Simulation summary

Ca3Pd2Sn4 (C2/m, no. 12), 119Sn Mössbauer spectroscopy by r2SCAN => mean isomer shift against CaSnO3 or SnO2 2.01 mm/s
Sn3BrF5 (P21/c, no. 14), 119Sn Mössbauer spectroscopy by r2SCAN => mean isomer shift against CaSnO3 or SnO2 3.76 mm/s
PrSn2 (Cmmm, no. 65), 119Sn Mössbauer spectroscopy by r2SCAN => mean isomer shift against CaSnO3 or SnO2 2.24 mm/s
ZrSn3 (Cmcm, no. 63), 119Sn Mössbauer spectroscopy by r2SCAN => mean isomer shift against CaSnO3 or SnO2 2.07 mm/s